Computed values

TaNiSi (space group P-6m2) | PBEsol+DMFT | electronic heat capacity coefficient γ: 4.173 mJ/(mol K²)
CoPtCu (space group I4mm) | PBEsol+DMFT | electronic heat capacity coefficient γ: 64.77 mJ/(mol K²)